In$_{3}$Ga$_{2}$Bi$_{2}$ (space group C2/m); OFR2 (remark: doubtful: it relaxed to a cell whose proportions differ from the given one's by over 8%); conventional cell volume (14 atoms) 381.0 Å³
Sc$_{3}$RhZn$_{2}$ (space group P4/mmm); r2SCAN meta-GGA; conventional cell volume 107.0 Å³; number of formula units Z 1
MoSTe (space group Pm); rev-vdW-DF2; conventional cell volume (Z = 4) 261.2 Å³
AgCuS (silver copper sulfide) (space group Cmcm); r2SCAN meta-GGA; conventional cell volume (Z = 4) 219.8 Å³